Computed values

formula & space group & system & method & result \\
\hline
tantalum niobium nitride Ta$_{2}$NbN$_{3}$ & P$\bar{6}$ & -1.5% biaxial strain in the (0001) plane & LAK & calculated band gap E$_{g}$ 0.0 eV \\
BeCd$_{4}$S$_{4}$Se & R3m & - & GGA-PBEsol & E$_{form}$ -0.6 eV/atom \\
C$_{10}$H$_{4}$Cl$_{2}$N$_{4}$S$_{4}$ & P2$_{1}$/c & - & r²SCAN+rVV10 & energy above the convex hull 327 meV per atom; cohesive energy of the solid 4.90 eV/atom; volumetric mass density 1.92 g/cm3 \\
platinum antimonide Pt$_{5}$Sb$_{2}$ & Cmcm & - & r²SCAN & average atomic basin volume of platinum from Bader analysis 18.4 Å^3; average atomic basin volume of antimony from Bader analysis 17.4 Å^3 \\